Calculated properties

| crystal | space group | method | result |
|---|---|---|---|
| double perovskite Ca2InTaO6 | - | r2SCANh | calculated least direct gap 5.73 eV; calculated band gap with spin-orbit coupling 5.50 eV; density 6.32 g/cm³; energy above competing phases -14 meV/atom |
| Mg2InTi3S8 | R-3m, rhombohedral | hybrid DFT (HSE06) | calculated least direct gap 1.67 eV |
| PdSnS4 | P2/m | hybrid DFT (HSE06) | calculated least direct gap 1.44 eV; calculated band gap with spin-orbit coupling 0.88 eV; calculated least direct gap with spin-orbit coupling 1.44 eV |
| FeInO3 | R3m, rhombohedral | hybrid DFT (HSE06) | calculated least direct gap 3.03 eV; density 6.19 g/cm³; energy above competing phases 21 meV/atom |